First-principles data

Q: What does PET-OMat-S (machine-learned potential) give for Zr2PtSi2 (Immm)?
A: The volume of the unit cell is 171.2 Å³, the number of atoms in the cell is 10 and the volume per atom is 17.12 Å³.